Calculated properties

Within PBEsol+DMFT, CoGa<sub>2</sub>Ni [P4/mmm, #123] (1:1 superlattice) is found to have a coefficient of the T-linear term in the electronic heat capacity of 6.140 mJ/(mol K²). A (100) thin film of CoNi<sub>4</sub>Pt<sub>2</sub> (~8 Å thick, indexed on the ordered crystal's axes, outermost Pt replaced by Pd) was studied in PBEsol+DMFT, where its coefficient of the T-linear term in the electronic heat capacity equals 219.31 mJ/(mol K²).